DFT results

NdRh2Ge2 (001) (space group I4/mmm), a half-occupied layer of Nd termination above Ge | r²SCAN | tensile surface stress τ averaged over in-plane directions 0.6 N/m
MnNi3Al2 (10-10) (space group P-3m1), NiAl termination above MnNi | r²SCAN | tensile surface stress τ averaged over in-plane directions 2.5 N/m
CaCo2Ga3 (110) (space group Cmcm), Ga termination above Ca | r²SCAN | tensile surface stress τ averaged over in-plane directions 0.3 N/m
SrZn2N2 (0001) (space group P-3m1), Zn termination above N | r²SCAN | tensile surface stress τ averaged over in-plane directions 3.3 N/m
filled β-Mn-type Mo3Pd2N (100), a half-occupied layer of MoN termination above Pd | r²SCAN | tensile surface stress τ averaged over in-plane directions 2.2 N/m
Sc4BiS2 (001) (space group Cmcm), a half-occupied layer of ScBi termination above Sc | r²SCAN | tensile surface stress τ averaged over in-plane directions 1.0 N/m
EuGe2-type calcium disilicide (01-11), Si termination above Ca | r²SCAN | tensile surface stress τ averaged over in-plane directions 1.4 N/m
MnTaO4 (011) (space group P2/c), O termination above Mn | r2SCAN+U | tensile surface stress τ averaged over in-plane directions 0.1 N/m
CaWO4 (space group I41/a), (001) surface, ending in 2 O over CaW | r²SCAN | tensile surface stress τ averaged over in-plane directions 1.2 N/m
In2Se5 (40-1) (space group C2/m), Se termination above Se and In | r2SCAN+rVV10 | tensile surface stress τ averaged over in-plane directions 0.1 N/m
Sr5Si3 (101) (space group I4/mcm), a half-occupied layer of Sr termination above Sr and Si | r²SCAN | tensile surface stress τ averaged over in-plane directions 0.5 N/m
CaCo2Ge2 (101) (space group I4/mmm), a half-occupied layer of Ca termination above Co | r²SCAN | tensile surface stress τ averaged over in-plane directions -0.4 N/m
Rh3P2 (space group P-4m2), (001) surface, ending in Rh over P | r²SCAN | tensile surface stress τ averaged over in-plane directions 5.7 N/m
gamma-erbium(III) hydride (10-11), 2 H termination above H and Er | r²SCAN | tensile surface stress τ averaged over in-plane directions 0.8 N/m
YAgTeS (0001) (space group R-3m), S termination above Y | r2SCAN+rVV10 | tensile surface stress τ averaged over in-plane directions 3.2 N/m
Ti6Sn2N (0001) (space group P-3m1), Ti3Sn termination above N | r²SCAN | tensile surface stress τ averaged over in-plane directions 2.2 N/m